DFT results

PET-OMat-S (machine-learned potential) predicts that the La-Cu-Ga compound La3Cu4Ga4 in I-43m, cubic has a volume of the conventional unit cell (Z = 2) of 448.4 Å³.
GGA-PBEsol predicts that the Ca-Au-Mg compound Ca2AuMg in P4/mmm, tetragonal has a volume of the unit cell (Z = 1) of 101.7 Å³.
r²SCAN predicts that YTaN2O in Pmc2_1, orthorhombic has a unit cell volume (Z = 2) of 130.2 Å³.
rev-vdW-DF2 gives NbReTe4 in P-6m2 a volume of the unit cell (Z = 1) of 155.3 Å³ and a volume per atom of 25.89 Å³.
r²SCAN predicts that SrPd2Ge2 in I4/mmm has a cell volume V (Z = 2) of 199.6 Å³.
GGA-PBEsol predicts that ordered Mo0.5W0.5Al5 in P312, trigonal has a unit cell volume (12 atoms) of 181.8 Å³.
GGA-PBEsol predicts that the Ba-Cu-Ga compound BaCu2Ga in R-3m, rhombohedral has a cell volume V (hexagonal axes, Z = 3) of 261.4 Å³.
MACE-MPA-0 (machine-learned potential) predicts that HgZrO2Se in P4/mmm, tetragonal has a conventional cell volume of 96.66 Å³ and a number of atoms in the cell of 5.
MACE-MPA-0+D3(BJ) (machine-learned potential) gives In2S3 (indium sulfide) in C2/m, monoclinic a unit-cell volume (Z = 4) of 534.7 Å³.
GGA-PBEsol gives SrPb2Se3 (strontium lead selenide) in Immm, orthorhombic a cell volume V of 348.0 Å³ and a number of formula units Z of 2.
SevenNet-l3i5 (machine-learned potential) predicts that HfN (hafnium nitride) in I4/mmm, tetragonal has a volume of the unit cell of 46.70 Å³ and a number of atoms in the cell of 4.
BEEF-vdW predicts that TiAlC2 (titanium aluminum carbide) in P4/mmm, tetragonal has a unit cell volume of 40.20 Å³ and a number of atoms in the cell of 4.
r2SCAN+U+rVV10 predicts that NaAgMnBr4 in Imma has a unit cell volume (28 atoms) of 775.6 Å³.
r²SCAN predicts that MoTcC2 (molybdenum technetium carbide) in R-3m, rhombohedral has a unit cell volume (hexagonal axes, Z = 6) of 241.9 Å³.
GGA-PBEsol gives In3AgGa4S8 (indium silver gallium sulfide) in P4/m, tetragonal a unit cell volume of 346.3 Å³ and a number of atoms in the cell of 16.
SCAN predicts that ordered Si0.5Ge0.5 in P6_3/mmc, hexagonal has a volume of the conventional unit cell (4 atoms) of 71.08 Å³ and a volume per atom of 17.77 Å³.